Task: estimate the r²SCAN result for Hf2C [Pnma].
Answer: cell volume (Z = 4) 197.0 Å³ and volume per atom 16.42 Å³

Task: estimate the DFT-LDA result for Nb3AsP2 [P-6m2].
Answer: cell volume (6 atoms) 94.68 Å³ and volume per atom 15.78 Å³